DFT results

| Compound | Space group | Theory | Result |
|---|---|---|---|
| Pb3BiV3O12 | Cc, no. 9 | PBE0 | cell volume (Z = 4) 1284 Å³ |
| CsSbS2 | P21/c, no. 14 | r²SCAN | unit-cell volume (16 atoms) 540.2 Å³ |
| Pt3Sn2S2 | R-3m | HSE06 | conventional cell volume (hexagonal axes, Z = 3) 427.4 Å³ |
| FePd | R-3m, no. 166 | EAM (force field) | cell volume (hexagonal axes) 79.69 Å³; number of atoms in the cell 6 |
| GaN | P63/mmc | LDA | conventional cell volume 61.14 Å³; number of atoms in the cell 4 |
| WNi7 | P-6m2, no. 187 | PET-OMat-S (machine-learned potential) | unit cell volume 90.71 Å³; number of formula units Z 1 |
| Nb3Mo18Tc4S47 | P3, no. 143 | r2SCAN+rVV10 | unit cell volume 1295 Å³; number of atoms in the cell 72 |
| NaV3O6(SO4)2 | R32, no. 155 | r²SCAN | conventional cell volume (hexagonal axes) 735.6 Å³; number of formula units Z 3 |
| FeVSi2 | P21, no. 4 | PBEsol | volume of the unit cell 94.54 Å³; number of atoms in the cell 8; volume per atom 11.82 Å³ |
| BaSrHf2O6 | Pmm2, no. 25 | MACE-MPA-0 (machine-learned potential) | conventional cell volume (10 atoms) 145.2 Å³ |
| ScHf2Pd9 | P4/mmm, no. 123 | r²SCAN | volume of the conventional unit cell 188.8 Å³; number of formula units Z 1 |
| La2NiIr3 | R-3m, no. 166 | r²SCAN | volume of the unit cell (hexagonal axes) 329.6 Å³; number of formula units Z 3 |
| FeMo | Pm-3m, no. 221 | PBE | unit cell volume 27.23 Å³; number of atoms in the cell 2 |
| HfTaC2 | R-3m, no. 166 | rev-vdW-DF2 | unit cell volume (hexagonal axes) 139.8 Å³; number of atoms in the cell 12; volume per atom 11.65 Å³ |
| Hf5TaSiC3 | P3m1, no. 156 | PET-OMat-S (machine-learned potential) | unit cell volume (10 atoms) 161.1 Å³ |
| Sn2Si4GeC | Pm, no. 6 | PBEsol | volume of the conventional unit cell (8 atoms) 165.9 Å³ |
| CaNi3O6 | P63/m, no. 176 | r2SCAN+U | volume of the unit cell 233.6 Å³; number of formula units Z 2 |
| 2H-AuAlO2 | P63/mmc | MACE-MPA-0 (machine-learned potential) | unit-cell volume (8 atoms) 92.28 Å³ |
| MgGe2O5 | C2/c, no. 15 | HSE06 | conventional cell volume 358.2 Å³; number of atoms in the cell 32 |
| CaAu10Sn | Pmmm, no. 47 | r²SCAN | volume of the conventional unit cell (12 atoms) 247.8 Å³; volume per atom 20.65 Å³ |
| SrYS2 | R-3m, no. 166 | r²SCAN | unit cell volume (hexagonal axes) 285.2 Å³; number of atoms in the cell 12 |
| Co2Pt2Fe | Imm2, no. 44 | PBEsol | unit-cell volume (Z = 2) 126.6 Å³ |
| Au4Zn3In | Pmma, no. 51 | r²SCAN | cell volume V 267.8 Å³; number of formula units Z 2 |
| ZnCdGa | P4/nmm, no. 129 | PET-MAD-S 1.6 (machine-learned potential) | cell volume 110.9 Å³; number of formula units Z 2 |